First-principles data

Task: estimate the r2SCAN+SOC result for Hf2MnFe3 (P6_3/mmc).
Answer: anisotropy constant K 1.22 MJ/m³, magnetocrystalline energy 0.17 meV per magnetic atom, μ₀H_K 3.2 T, hardness parameter κ 1.30, upper bound on (BH)_max 181 kJ/m³ and net spin magnetization 0.95 T

Q: What does r2SCAN+SOC give for Sc5Mn2C7 (Cmmm)?
A: The anisotropy constant K is 0.075 MJ/m³ and the magnetocrystalline energy is 0.039 meV per magnetic atom.

Task: estimate the r2SCAN+SOC result for Ti2Co2Pt (P4/mbm).
Answer: anisotropy constant K 2.30 MJ/m³ and magnetocrystalline energy 0.48 meV per magnetic atom

Q: What does r2SCAN+SOC give for CoNi2Rh (Ama2)?
A: The anisotropy constant K is 0.086 MJ/m³, the magnetocrystalline energy is 0.0082 meV per magnetic atom, the μ₀H_K is 0.19 T, the hardness parameter κ is 0.28, the upper bound on (BH)_max is 144 kJ/m³ and the net spin magnetization is 1.16 T.

Q: What does r2SCAN+SOC give for Sc3Fe2Si3 (Cmcm)?
A: The anisotropy constant K is 0.16 MJ/m³ and the magnetocrystalline energy is 0.063 meV per magnetic atom.

Q: What does r2SCAN+SOC give for Ti3CrPt12 (P4/mmm)?
A: The anisotropy constant K is -0.65 MJ/m³, the magnetocrystalline energy is -0.98 meV per magnetic atom and the net spin magnetization is 0.17 T.

Q: What does r2SCAN+SOC give for Ta4FeGe3 (I4/mcm)?
A: The anisotropy constant K is 2.07 MJ/m³, the μ₀H_K is 20 T, the hardness parameter κ is 6.13, the upper bound on (BH)_max is 14 kJ/m³ and the net spin magnetization is 0.26 T.

Task: estimate the r2SCAN+SOC result for C7H5MnNO5 (P2_1/c).
Answer: anisotropy constant K 0.012 MJ/m³ and magnetocrystalline energy 0.014 meV per magnetic atom

Q: What does r2SCAN+SOC give for CuCr3O8 (C2/m)?
A: The anisotropy constant K is 0.053 MJ/m³, the magnetocrystalline energy is 0.047 meV per magnetic atom and the net spin magnetization is 0.24 T.

Measurements on Ni0.75Pt0.25 (alloy) find a saturation moment per atom of 0.44 μB.
Task: estimate the r2SCAN+SOC result for Ni3Pt (Pmmm).
Answer: anisotropy constant K 4.40 MJ/m³, magnetocrystalline energy 0.44 meV per magnetic atom, μ₀H_K 16 T, hardness parameter κ 3.44, upper bound on (BH)_max 93 kJ/m³ and net spin magnetization 0.68 T

Q: What does r2SCAN+SOC give for Li8CoO6 (P63cm)?
A: The anisotropy constant K is 0.029 MJ/m³, the magnetocrystalline energy is 0.025 meV per magnetic atom and the net spin magnetization is 0.42 T.

Q: What does r2SCAN+SOC give for RaLa2Cr2TiO9 (Cmmm)?
A: The anisotropy constant K is 0.027 MJ/m³ and the magnetocrystalline energy is 0.015 meV per magnetic atom.

Task: estimate the r2SCAN+SOC result for RhV2S4 (C2/m).
Answer: anisotropy constant K 0.25 MJ/m³ and magnetocrystalline energy 0.089 meV per magnetic atom

Q: What does r2SCAN+SOC give for YFe4Sb2 (P4_2/mnm)?
A: The anisotropy constant K is 0.74 MJ/m³, the magnetocrystalline energy is 0.14 meV per magnetic atom, the μ₀H_K is 1.9 T, the hardness parameter κ is 0.98, the upper bound on (BH)_max is 193 kJ/m³ and the net spin magnetization is 0.99 T.

Q: What does r2SCAN+SOC give for Nb2FePt (P4/mmm)?
A: The anisotropy constant K is -0.69 MJ/m³, the magnetocrystalline energy is -0.26 meV per magnetic atom and the net spin magnetization is 0.28 T.

Q: What does r2SCAN+SOC give for CrFe4Pd15 (P4/mmm)?
A: The anisotropy constant K is -0.38 MJ/m³, the magnetocrystalline energy is -0.14 meV per magnetic atom and the net spin magnetization is 0.58 T.